First-principles data

formula; space group; method; remark; magnetic moment per formula unit [μB]
Ac4Ni4PtHf4Sn3Sb2F10; P3m1; HSE06; -; 0.00
PaOBr; R-3m; r2SCAN+rVV10; -; 0.00
Cu2WO5; C2/m; r2SCAN+U; the magnetic order is undecided; 1.00
EuAgGa3; I4mm; SCAN+rVV10; not the ground state; 6.94
MnAl2Te4; I-42m; PBEsol; -; 0.00
CaMg2Pt; Pnma; r²SCAN; -; 0.00
lepidocrocite (iron(III) oxyhydroxide); Cmcm; r2SCAN+U+rVV10; -; 0.00
MnGa4; Im-3m; r2SCANh; in its own antiferromagnetic order; 0.00
CaRh4Be2Ge2; I4/mmm; r²SCAN; -; 0.00
Co5Ni; P-62m; r2SCAN+rVV10; -; 9.47
Mn3TiO6; P31m; r2SCAN+U; the magnetic order is undecided; 1.67
Sr2ZrOsO6; P4/mmm; PW91; -; 0.10
B2 yttrium monoantimonide; -; r²SCAN; -; 0.00
epsilon-Ag3Sn; Pmmn; r2SCAN+rVV10; -; 0.00
Cd3Ru2O9; P-1; r²SCAN; -; 0.00
Mn2Co4SiGe; P4/mmm; HSE06; -; 10.39